DFT results

With GGA-PBEsol, we obtain for Pd substituting for Cu (site 2 of 5) in SrZrCu10 in Pmmm (1 in 20) a substitution energy E$_{sub}$ of -0.9 eV.
With GGA-PBEsol, we obtain for Bi substituting for Y in AlB2-type YB2 in P6/mmm (1 in 8) a substitution energy E$_{sub}$ of 3.7 eV.
With WC, we obtain for Te substituting for P in BaMg$_{2}$P$_{2}$ in I4/mmm, tetragonal (1 out of 18) (remark: doubtful: it includes the strain energy of another functional's geometry) a substitution energy E$_{sub}$ of 0.2 eV.
Calculations on Sc substituting for Y (next to 12 Ni and 4 Y) in Y3Ni8Ag in R3m (1 in 9) with r²SCAN yield a substitution energy E$_{sub}$ of -0.3 eV.
With r²SCAN+SOC, we obtain for Pb substituting for Ge (site 3 of 4) in GeSiC in P1, triclinic (1 out of 8) (remark: doubtful: it includes the strain energy of another functional's geometry) a substitution energy E$_{sub}$ of 1.4 eV.
With GGA-PBEsol, we obtain for Ge substituting for Ga (site 3 of 4) in CaNi$_{4}$Ga$_{8}$ in C2/m, monoclinic (1 out of 16) a substitution energy E$_{sub}$ of 0.4 eV.
Calculations on Al substituting for Sn (site 1 of 3) in Ba$_{2}$Ir$_{3}$AgSn$_{4}$ in C222, orthorhombic (1 out of 12) with r²SCAN+SOC (remark: doubtful: it includes the strain energy of another functional's geometry) yield a substitution energy E$_{sub}$ of -0.1 eV.
With r²SCAN+rVV10+SOC, we obtain for Zn substituting for In (next to 2 Ca, 8 In and 2 Rh) in CaRhIn4 in Pmma (1 in 16) (remark: doubtful: it includes the strain energy of another functional's geometry) a substitution energy E$_{sub}$ of 0.3 eV.
With HSE, we obtain for Pd substituting for In in rock-salt InP in Fm$\bar{3}$m, cubic (1 out of 16) a substitution energy E$_{sub}$ of -0.4 eV.
With r²SCAN+rVV10, we obtain for Ag substituting for Ru in Ta$_{3}$Ru in Fm$\bar{3}$m, cubic (1 out of 8) (remark: doubtful) a substitution energy E$_{sub}$ of 2.6 eV.
Calculations on I substituting for S in a sheet of InBiS (1 out of 12) with PBEsol+D3(BJ) (remark: doubtful: it includes the strain energy of another functional's geometry) yield a substitution energy E$_{sub}$ of 0.7 eV.
Calculations on Ru substituting for Ir (site 2 of 2) in Zr4MoIr3 in I4/mmm (1 in 12) with r²SCAN+rVV10 (remark: doubtful: it includes the strain energy of another functional's geometry) yield a substitution energy E$_{sub}$ of 0.4 eV.
Calculations on Ir substituting for Ag in Ag$_{2}$O$_{3}$ in Fdd2, orthorhombic (1 out of 12) with r²SCAN+rVV10+SOC (remark: doubtful: it includes the strain energy of another functional's geometry) yield a substitution energy E$_{sub}$ of -1.8 eV.
With r²SCAN+SOC, we obtain for Cd substituting for In in NaAgIn$_{2}$Te$_{4}$ in I$\bar{4}$2m, tetragonal (1 out of 8) (remark: doubtful: it includes the strain energy of another functional's geometry) a substitution energy E$_{sub}$ of 0.6 eV.
Calculations on Cd substituting for Pd (next to 2 Mg, 4 Mn and 6 Pd) in MgMn$_{2}$Pd$_{5}$ in C2/m, monoclinic (1 out of 20) with r²SCAN+rVV10 (remark: doubtful: it includes the strain energy of another functional's geometry) yield a substitution energy E$_{sub}$ of 0.5 eV.
Calculations on Hf substituting for Ca in Ca$_{6}$Ag$_{16}$N in Im$\bar{3}$m, cubic (1 out of 12) with GGA-PBEsol yield a substitution energy E$_{sub}$ of 1.0 eV.
Calculations on Mn substituting for Cu in stannite-type Cu$_{2}$ZnSnS$_{4}$ (1 out of 8) with HSE (remark: doubtful: it includes the strain energy of another functional's geometry) yield a substitution energy E$_{sub}$ of -0.1 eV.
Calculations on O substituting for C in Ge$_{2}$Si$_{5}$C in Amm2, orthorhombic (1 out of 4) with r²SCAN yield a substitution energy E$_{sub}$ of -2.4 eV.
Calculations on La substituting for Am in AmSb in R$\bar{3}$m, rhombohedral (1 out of 14) with r²SCAN (remark: doubtful: it includes the strain energy of another functional's geometry) yield a substitution energy E$_{sub}$ of -0.9 eV.
Calculations on Y substituting for In in φ-AgIn2 in I4/mcm (1 in 16) with MS1 (remark: doubtful: it includes the strain energy of another functional's geometry) yield a substitution energy E$_{sub}$ of -1.4 eV.
With LDA, we obtain for C substituting for S in Sc$_{4}$NS in C2/m, monoclinic (1 out of 6) (remark: doubtful: it includes the strain energy of another functional's geometry) a substitution energy E$_{sub}$ of 2.8 eV.
Calculations on Pb substituting for In (site 1 of 5) in Ba2In7Al in C222 (1 in 21) with r²SCAN yield a substitution energy E$_{sub}$ of 0.3 eV.
With SevenNet-0 (machine-learned potential), we obtain for Cl substituting for O in ScO in P63/mmc (1 in 18) a substitution energy E$_{sub}$ of 4.5 eV.